DFT results

At the DFT (PBE) level, Ba2FeTiO6 [I4/mmm] shows a mass per unit volume of 6.03 g/cm3 and a cohesive energy per atom of 5.75 eV/atom.